MgGaBr3 in Pnma, #62 by r2SCAN+rVV10 shifted to the HSE06 gap -> refractive index at 589 nm (along a) 2.16, refractive index at 589 nm (along b) 2.14, refractive index at 589 nm (along c) 2.12